Calculated properties

At the r²SCAN level, Al₄Cu₂Ir (Cmmm) shows a largest Cu–ligand distance in the first coordination shell of 3.048 angstrom.

At the r²SCAN level, AgCu₃In (Cm) (under 5 GPa pressure) shows a largest Cu–ligand distance in the first coordination shell of 2.951 angstrom and a change in cell volume of -3.662 %.